DFT results

TaHfCN (space group R3m) / MACE-MPA-0 (machine-learned potential) / conventional cell volume (hexagonal axes): 136.7 Å³ / number of atoms in the cell: 12
Ga₄NAs₃ (space group Amm2) / HSE06 / volume of the unit cell: 315.3 Å³ / number of atoms in the cell: 16
BaHfBi₂ (space group R3̄m) / PBEsol / cell volume V (hexagonal axes, 12 atoms): 393.9 Å³
C10H21Cl2N3OPt (space group P-1) / r2SCAN+rVV10 / unit-cell volume: 675.6 Å³ / number of formula units Z: 2
LiNbRuSi (space group F4̄3m) / LDA / unit cell volume: 210.1 Å³ / number of formula units Z: 4
Hf₃AgGa₂ (space group P4/mmm) / PBEsol / unit cell volume (Z = 1): 107.7 Å³
Rb₂Ca₂SbBi (space group P4mm) / r2SCAN / volume of the conventional unit cell (6 atoms): 252.3 Å³ / volume per atom: 42.06 Å³
Co₅NiO₈ (space group R3m) / PBE+U / volume of the conventional unit cell (hexagonal axes, Z = 3): 404.0 Å³